DFT results

Compound  Space group  Method  Result  measured
MnPt4CuGa2  P4/mmm  r2SCAN+SOC  magnetocrystalline anisotropy K 3.25 MJ/m³; magnetic anisotropy energy (MAE) 2.3 meV per magnetic atom  -
Ti3MnNi2Al3  P-62m  r2SCAN+SOC  magnetocrystalline anisotropy K -0.15 MJ/m³; magnetic anisotropy energy (MAE) -0.029 meV per magnetic atom; spin magnetisation 0.06 T  -
Sr2YGaCr2O7  Ima2  r2SCAN+SOC  magnetocrystalline anisotropy K 0.38 MJ/m³; magnetic anisotropy energy (MAE) 0.21 meV per magnetic atom  -
Sc6Co2In  Immm  r2SCAN+SOC  magnetocrystalline anisotropy K 0.025 MJ/m³; magnetic anisotropy energy (MAE) 0.014 meV per magnetic atom  -
La3FeWO6S3  P6_3/m  r2SCAN+SOC  magnetocrystalline anisotropy K -0.11 MJ/m³; magnetic anisotropy energy (MAE) -0.14 meV per magnetic atom  -
SrCa2VF8  P2/m  r2SCAN+SOC  magnetocrystalline anisotropy K 0.094 MJ/m³; magnetic anisotropy energy (MAE) 0.096 meV per magnetic atom; anisotropy field Ba 1.1 T; hardness parameter κ 1.61; BH_max limit 9 kJ/m³; spin magnetisation 0.21 T  -
FeNi  I4_1/amd  r2SCAN+SOC  magnetocrystalline anisotropy K -1.14 MJ/m³; magnetic anisotropy energy (MAE) -0.080 meV per magnetic atom; spin magnetisation 1.90 T  FeNi (L1_0, P4/mmm): magnetic anisotropy constant = 1.3 MJ/m³ (298 K); FeNi (fcc, Fm-3m): saturation magnetisation = 1.6 T
Y6CrTe2  P-62m  r2SCAN+SOC  magnetocrystalline anisotropy K -0.13 MJ/m³  -
KTlRhF6  P312  r2SCAN+SOC  magnetocrystalline anisotropy K -0.59 MJ/m³; magnetic anisotropy energy (MAE) -0.60 meV per magnetic atom  -
AgMnOTe  P4/nmm  r2SCAN+SOC  magnetocrystalline anisotropy K 0.23 MJ/m³; magnetic anisotropy energy (MAE) 0.12 meV per magnetic atom  -
Sc2Mn3RhSi4  P-4m2  r2SCAN+SOC  magnetocrystalline anisotropy K 0.72 MJ/m³; spin magnetisation 0.11 T  -
Zr2Co3Ga4  Fmmm  r2SCAN+SOC  magnetocrystalline anisotropy K 0.21 MJ/m³; magnetic anisotropy energy (MAE) 0.059 meV per magnetic atom  -
Mo13Mn3  Amm2  r2SCAN+SOC  magnetocrystalline anisotropy K 0.70 MJ/m³; magnetic anisotropy energy (MAE) 0.36 meV per magnetic atom; spin magnetisation 0.09 T  -
FeCo2Ni  I-4m2  r2SCAN+SOC  magnetocrystalline anisotropy K 0.64 MJ/m³; magnetic anisotropy energy (MAE) 0.044 meV per magnetic atom; anisotropy field Ba 0.87 T; hardness parameter κ 0.48; BH_max limit 683 kJ/m³; spin magnetisation 1.86 T  -
Fe4Rh5Pt  P4/mmm  r2SCAN+SOC  magnetocrystalline anisotropy K -5.16 MJ/m³; magnetic anisotropy energy (MAE) -1.1 meV per magnetic atom; spin magnetisation 1.62 T  -
Y2Mn3Al  R-3m  r2SCAN+SOC  magnetocrystalline anisotropy K 0.43 MJ/m³; magnetic anisotropy energy (MAE) 0.11 meV per magnetic atom  -